DFT results

Task: estimate the r2SCAN result for tetragonal Sc2Mg [I4/mmm, no. 139].
Answer: minimum Sc–Mg interatomic distance 3.21 Å

Q: What does SevenNet-l3i5 (machine-learned potential) give for tetragonal VRh2Ni [P4/mmm, no. 123]?
A: The bulk modulus K is 225 GPa.

Task: estimate the r2SCAN result for WCo8 [I4/mmm].
Answer: first-neighbor distance r(Co–Co) 2.44 Å and minimum W–Co interatomic distance 2.55 Å

Q: What does r2SCAN give for Y2Ru3Si5 [P4/mnc]?
A: The main component V_zz of the EFG tensor at Y is 4.87 ×10²¹ V/m² and the Y-site field-gradient asymmetry parameter is 0.38.